According to r2SCAN+rVV10, harmonic, Ho2PoS2 (space group Immm) (element: Po) has a lowest Γ-point optical phonon frequency (r2SCAN, negative if imaginary) of 24 cm-1, a r2SCAN wavenumber of the highest optical mode at Γ excluding the non-analytical term of 317 cm-1, a minimum r2SCAN phonon frequency at cell-doubling zone-boundary points (negative if imaginary) of -5 cm-1, a r2SCAN imaginary soft-mode frequency (most negative value, 0 if none) of -5 cm-1 and a maximum phonon wavenumber at the r2SCAN level of 347 cm-1.
According to r2SCAN, harmonic, Ca4SmO(BO3)3 (space group Cm) has a lowest Γ-point optical phonon frequency (r2SCAN, negative if imaginary) of 26 cm-1, a r2SCAN wavenumber of the highest optical mode at Γ excluding the non-analytical term of 1350 cm-1, a minimum r2SCAN phonon frequency at cell-doubling zone-boundary points (negative if imaginary) of 32 cm-1, a r2SCAN imaginary soft-mode frequency (most negative value, 0 if none) of -26 cm-1 and a maximum phonon wavenumber at the r2SCAN level of 1361 cm-1.
At the r2SCAN, harmonic level, Ti3GaC4 (titanium gallium carbide) (space group Pm-3m) shows a lowest Γ-point optical phonon frequency (r2SCAN, negative if imaginary) of 162 cm-1, a r2SCAN wavenumber of the highest optical mode at Γ excluding the non-analytical term of 600 cm-1, a minimum r2SCAN phonon frequency at cell-doubling zone-boundary points (negative if imaginary) of 137 cm-1, a r2SCAN imaginary soft-mode frequency (most negative value, 0 if none) of 0 cm-1, a maximum phonon wavenumber at the r2SCAN level of 711 cm-1 and a phonon DOS centroid (r2SCAN) of 391 cm-1.
According to r2SCAN, harmonic, MgZn4O5 (space group C2/m) (element: O) has a lowest Γ-point optical phonon frequency (r2SCAN, negative if imaginary) of 127 cm-1, a r2SCAN wavenumber of the highest optical mode at Γ excluding the non-analytical term of 530 cm-1, a minimum r2SCAN phonon frequency at cell-doubling zone-boundary points (negative if imaginary) of 84 cm-1, a r2SCAN imaginary soft-mode frequency (most negative value, 0 if none) of 0 cm-1, a maximum phonon wavenumber at the r2SCAN level of 591 cm-1 and a phonon DOS centroid (r2SCAN) of 295 cm-1.